Simulation summary

Ag3Te2Se4 [C2/m, No. 12] by r2SCAN+rVV10 → unit cell volume 449.3 Å³, number of atoms in the cell 18
Pb3ZrTi2O9 [Cmmm, No. 65] by DFT-PBEsol → unit cell volume 384.8 Å³, number of formula units Z 2
Mn2CrVTe4 [C2/c, No. 15] by DFT-r2SCAN → unit cell volume (Z = 4) 766.4 Å³
BeHgS2 [Pmc2_1, No. 26] by DFT (LDA) → cell volume (Z = 2) 147.2 Å³, volume per atom 18.40 Å³
Ta2WB6 [R-3m, No. 166] by DFT-r2SCAN → volume of the unit cell (hexagonal axes, Z = 3) 243.6 Å³
CoIrGeSi3 [R3m, No. 160] by HSE12+SOC → unit cell volume (hexagonal axes, Z = 3) 254.4 Å³
Ti2CoAl3 [Pmm2, No. 25] by DFT-PBEsol → cell volume 173.2 Å³, number of formula units Z 2
IrCo [R-3m, No. 166] by DFT-PBE (remark: not the ground state) → cell volume V (hexagonal axes) 77.52 Å³, number of atoms in the cell 6
TaAlW2Mo2 [I4/mmm, No. 139] by DFT (LDA) → unit-cell volume 368.4 Å³, number of formula units Z 4
CaPd3Be [Pm-3m, No. 221] by DFT-r2SCAN → cell volume V (Z = 1) 80.70 Å³
B4N3As [Imm2, No. 44] by GFN1-xTB (tight binding) (remark: doubtful: it relaxed to a cell whose proportions differ from the given one's by over 8%) → volume of the conventional unit cell (16 atoms) 163.5 Å³
Ba2BiSbI2 [P-4m2, No. 115] by r2SCAN+rVV10 → conventional cell volume 226.9 Å³, number of formula units Z 1, volume per atom 37.82 Å³
Ta3In [P4/mmm, No. 123] by DFT-PBEsol → unit-cell volume (Z = 1) 73.44 Å³, volume per atom 18.36 Å³
Ni3TiO5 [P-3, No. 147] by r2SCAN+U → cell volume 533.0 Å³, number of formula units Z 6
BaGe7P10 [P1, No. 1] by DFT-r2SCAN → unit cell volume (18 atoms) 398.4 Å³
zinc-blende GaP [F-43m] by DFT-PBEsol → unit cell volume (Z = 4) 160.6 Å³
NbRh2Zn [Fm-3m] by DFT-r2SCAN → cell volume V (Z = 4) 234.2 Å³, volume per atom 14.64 Å³
NbV [Cmmm, No. 65] by DFT-PBE → volume of the conventional unit cell 63.58 Å³, number of atoms in the cell 4
FeAl5Cd [Ama2] by DFT-r2SCAN → unit cell volume 437.0 Å³, number of formula units Z 4
W3ReSi8 [P4/mmm, No. 123] by DFT-r2SCAN → unit cell volume 159.7 Å³, number of formula units Z 1, volume per atom 13.31 Å³
Na2CdGe2S6 [Cc, No. 9] by r2SCANh → cell volume 1070 Å³, number of formula units Z 4
ScFeIr [Imma] by DFT-r2SCAN → unit cell volume 187.8 Å³, number of formula units Z 4
mercury(II) metavanadate [C2/m, No. 12] by DFT-HSE06 → conventional cell volume (18 atoms) 270.2 Å³
In5BN6 [Cm, No. 8] by DFT-PBE → conventional cell volume (Z = 2) 349.9 Å³, volume per atom 14.58 Å³
Nb5VIn2 [I4/mmm] by PET-OMAD-S (machine-learned potential) → cell volume (16 atoms) 285.7 Å³, volume per atom 17.85 Å³
diindium selenide [Pn-3m, No. 224] by CHGNet 0.3.0 (machine-learned potential) → unit cell volume (6 atoms) 275.6 Å³, volume per atom 45.94 Å³
SrPd3Cu2 [P6/mmm, No. 191] by MACE-MPA-0 (machine-learned potential) → cell volume V 108.6 Å³, number of atoms in the cell 6
Cs3RbMg4P4 [I4mm, No. 107] by DFT-r2SCAN → volume of the unit cell (24 atoms) 688.8 Å³
ZrCu [P4/nmm] by DFT-r2SCAN → unit cell volume 69.30 Å³, number of formula units Z 2, volume per atom 17.32 Å³
CaTiCl6 [R-3] by SCAN+rVV10 → unit cell volume (hexagonal axes, 24 atoms) 585.6 Å³
Ce6IrO12 [R-3] by DFT-PBEsol → conventional cell volume (hexagonal axes, Z = 3) 813.6 Å³
Gd2Mn2O5S2 [I4/mmm] by DFT-r2SCAN → unit cell volume 316.6 Å³, number of atoms in the cell 22